Computed values

TM predicts that Al$_{2}$S$_{6}$Sr$_{3}$ (space group I4/mmm, No. 139) has a conventional cell volume of 504.4 Å³ and a number of atoms in the cell of 22.
DFT-PBEsol predicts that HfNi$_{9}$Ti$_{2}$ (space group P6$_{3}$/mmc, No. 194) has a unit cell volume (24 atoms) of 279.8 Å³.
DFT (LDA) gives Ge2Pb3C3Sn2 (space group P3m1) a unit cell volume of 209.9 Å³ and a number of formula units Z of 1.
DFT-PBE gives ordered Hf$_{0.5}$Ti$_{0.5}$O$_{2}$ (space group I-4m2, No. 119) a unit cell volume (12 atoms) of 156.1 Å³ and a volume per atom of 13.00 Å³.
DFT-r2SCAN gives Cu$_{4}$YZr (space group P4/mmm, No. 123) a cell volume of 97.74 Å³ and a number of formula units Z of 1.
r²SCAN+D3(BJ)-ATM gives Cs$_{4}$O$_{4}$Rh (space group C2/m, No. 12) a unit cell volume (Z = 2) of 434.4 Å³.
PET-MAD-S 1.6+D3(BJ) (machine-learned potential) gives ordered Rb$_{0.2}$Cs$_{0.8}$I$_{0.6}$Br$_{0.4}$ (space group P4/mmm, No. 123) a conventional cell volume (10 atoms) of 429.3 Å³.
rMS-RPBEl gives Pb4Te3Se (space group Pm-3m) a unit-cell volume (8 atoms) of 268.3 Å³.
r²SCAN+rVV10 gives HgMgO$_{4}$P (space group P1, No. 1) a unit cell volume (Z = 2) of 212.5 Å³.
DFT-r2SCAN gives Ta5Ge3 (space group I4/mcm) a unit cell volume (32 atoms) of 528.0 Å³ and a volume per atom of 16.50 Å³.
DFT-PBEsol predicts that Li2SiO3 (space group Cmc21) has a unit-cell volume of 239.0 Å³, a number of formula units Z of 4 and a volume per atom of 9.959 Å³.
Stillinger-Weber (force field) predicts that Cd$_{5}$Se$_{2}$Te$_{3}$ (space group I-4m2, No. 119) has a unit-cell volume of 627.4 Å³, a number of formula units Z of 2 and a volume per atom of 31.37 Å³.
DFT-r2SCAN gives MoPd (space group Pmma) a unit cell volume (4 atoms) of 59.89 Å³.
DFT-PBE gives FTl (space group Cmcm, No. 63) a unit cell volume of 209.4 Å³ and a number of formula units Z of 4.
DFT-PBE gives Al$_{2}$LaO$_{6}$Y (space group P4/mmm, No. 123) a unit cell volume (Z = 1) of 107.0 Å³.
DFT-r2SCAN gives Nb2W2C3 (space group R3m) a volume of the unit cell (hexagonal axes) of 247.7 Å³, a number of formula units Z of 3 and a volume per atom of 11.80 Å³.